Computed values

cubic K2SnTaO6 in Fm-3m, #225
functional: PBEsol
cell volume V (Z = 4): 526.8 Å³

K6ZnTe4 in P63mc
functional: PET-MAD-S 1.6 (machine-learned potential)
unit cell volume: 853.6 Å³
number of formula units Z: 2

trigonal PtCuSn2 in P-3m1, #164
functional: r2SCAN
unit cell volume (4 atoms): 78.04 Å³

CdHgZnSe3 in P3m1
functional: PBE+D3(BJ)
cell volume: 165.4 Å³
number of formula units Z: 1
volume per atom: 27.57 Å³

tetragonal TiNbRh6In4 in I4/mmm, #139
functional: r2SCAN
cell volume V (Z = 2): 391.2 Å³

cubic CaMgPdSn in F-43m, #216
functional: r2SCAN+rVV10
volume of the conventional unit cell: 324.8 Å³
number of formula units Z: 4

orthorhombic Cs3KSc4Te8 in Imm2, #44
functional: PBEsol
unit-cell volume: 1081 Å³
number of formula units Z: 2

monoclinic HfTaSe4 in P2/m, #10
functional: PBE+D3(BJ)
volume of the unit cell (6 atoms): 134.2 Å³